Calculated properties

At the r2SCAN + SOC level, hole-type charge carriers in stannite CdCu2Se4Sn (I-42m, No. 121) (remark: The undoped crystal's own electrons and holes change the coefficient by 10 μV/K or more up to 10¹⁹ per cm³ at 300 K, up to 10²⁰ at 600 K and up to 10²⁰ at 900 K, and the second set's often at heavier doping and lower temperature too. Those values, of which some even have their sign reversed, hang on the gap, and on giving electrons and holes the same relaxation time. r2SCAN can close a real gap) shows a maximum PF/τ at 300 K of 13 ×10¹⁰ W/(m K² s), a maximum PF/τ at 600 K of 38 ×10¹⁰ W/(m K² s) and a maximum PF/τ at 900 K of 63 ×10¹⁰ W/(m K² s).
At the r2SCAN shifted to the HSE06 gap level, O6RhSr2Zn (R-3, No. 148) shows a refractive index at 589 nm (E ⊥ c) of 2.25 and a refractive index n in the crystallographic c direction at λ = 589 nm of 1.95.